With LDA+U, we obtain for Ti2SiO (R3m, No. 160) a volume of the unit cell (hexagonal axes, 12 atoms) of 147.6 Å³. With DFT (r2SCAN), we obtain for PbLi2Te2 (P-3m1, No. 164) a cell volume (Z = 1) of 141.1 Å³.